Compound & Space group & Theory & Remark & Result & lab value \\
\hline
Ba2Mg12Ge7 & P-3 & DFT-r2SCAN & - & E_hull 15 meV/atom; cohesion energy 2.89 eV atom⁻¹; ρ 3.77 g/cm3 & - \\
Sr3MnTi2O9 & P-3m1 & r²SCAN+U & - & E_hull 0.0 meV/atom; ρ 5.32 g/cm3 & - \\
C6H4Br2O & P21/c & r²SCAN+rVV10 & - & E_hull 237 meV/atom; cohesion energy 4.85 eV atom⁻¹; ρ 2.50 g/cm3 & - \\
Ca₅Cl₅Ga & C2/m & r²SCAN+rVV10 & - & E_hull 54 meV/atom; cohesion energy 3.86 eV atom⁻¹; ρ 2.44 g/cm3 & - \\
FrLiSe & P4/nmm & r²SCAN+rVV10 & - & E_hull 0.0 meV/atom; ρ 5.78 g/cm3; DFT+SOC formation energy -1.360 eV atom⁻¹ & - \\
CsCuNd₂S₄ & Cmcm & r²SCAN+rVV10 & 4f levels left out & E_hull 0.0 meV/atom; ρ 4.95 g/cm3 & - \\
BF₆NaSn & P1 & DFT-r2SCAN & - & E_hull 48 meV/atom; cohesion energy 4.63 eV atom⁻¹; ρ 3.60 g/cm3; DFT+SOC formation energy -2.869 eV atom⁻¹ & - \\
Cd4MnTe5 & I-4 & r²SCAN+rVV10 & - & E_hull 7 meV/atom; cohesion energy 2.65 eV atom⁻¹; ρ 5.60 g/cm3; DFT+SOC formation energy -0.511 eV atom⁻¹ & - \\
BaGeO₈V₂ & P-3 & DFT-r2SCAN & - & E_hull 0.0 meV/atom; cohesion energy 5.75 eV atom⁻¹; ρ 4.27 g/cm3 & - \\
Bi₂MgO₄ & C2/m & DFT-r2SCAN & - & E_hull 49 meV/atom; cohesion energy 4.24 eV atom⁻¹; ρ 7.99 g/cm3; DFT+SOC formation energy -1.600 eV atom⁻¹ & - \\
tetragonal inverse spinel magnesium orthostannate & - & DFT-r2SCAN & - & E_hull 0.0 meV/atom; cohesion energy 5.09 eV atom⁻¹; ρ 4.76 g/cm3; DFT+SOC formation energy -2.508 eV atom⁻¹ & Mg2SnO4 (Fd-3m): density = 4.74 g/cm³ \\
FeGeSe & P21/c & DFT-r2SCAN & - & E_hull 215 meV/atom; cohesion energy 3.75 eV atom⁻¹; ρ 7.44 g/cm3 & - \\
Mg₂Nb₂O₈Sn & C2/c & DFT-r2SCAN & - & E_hull 93 meV/atom; cohesion energy 5.91 eV atom⁻¹; ρ 4.93 g/cm3; DFT+SOC formation energy -2.656 eV atom⁻¹ & - \\
Br₆CdGeLi₂ & R3 & r²SCAN+rVV10 & - & E_hull 33 meV/atom; cohesion energy 2.90 eV atom⁻¹; ρ 4.40 g/cm3 & - \\
Cl₆CuFe₂ & Cc & r²SCAN+U+rVV10 & - & E_hull 100 meV/atom; ρ 3.00 g/cm3 & - \\
Tl2SeO3 & C2/m & r²SCAN+rVV10 & - & E_hull 14 meV/atom; cohesion energy 3.58 eV atom⁻¹; ρ 7.32 g/cm3; DFT+SOC formation energy -0.868 eV atom⁻¹ & - \\
Ca₃InN₃ & P6₃/m & DFT-r2SCAN & - & E_hull 76 meV/atom; cohesion energy 4.02 eV atom⁻¹; ρ 3.82 g/cm3 & - \\
LiV2O2F3 & Cc & r²SCAN+U & - & E_hull 59 meV/atom; ρ 3.80 g/cm3 & - \\
Ga9As8N & P1 & DFT-r2SCAN & - & E_hull 85 meV/atom; cohesion energy 3.35 eV atom⁻¹; ρ 5.41 g/cm3 & - \\
FeGa₂O₁₂P₃ & C2 & r²SCAN+U & - & E_hull 6 meV/atom; ρ 3.37 g/cm3 & - \\
CaMg14CrO16 & Pmmm & r²SCAN+U & - & E_hull 70 meV/atom; ρ 3.67 g/cm3 & - \\
CsNpBr4 & Cmcm & r²SCAN+rVV10 & - & E_hull 83 meV/atom; cohesion energy 3.87 eV atom⁻¹; ρ 4.77 g/cm3; DFT+SOC formation energy -1.856 eV atom⁻¹ & - \\
Br₂Mn₂O₃Te & P2₁/m & r²SCAN+U+rVV10 & - & E_hull 11 meV/atom; ρ 4.94 g/cm3; DFT+SOC formation energy -1.434 eV atom⁻¹ & - \\
PuBr2Cl4 & C2/m & r²SCAN+rVV10 & - & E_hull 74 meV/atom; cohesion energy 3.16 eV atom⁻¹; ρ 4.23 g/cm3; DFT+SOC formation energy -1.451 eV atom⁻¹ & - \\